First-principles data

r²SCAN+rVV10 run on ScAl2CNO in R-3m finished: cell volume (hexagonal axes, 36 atoms) = 398.5 Å³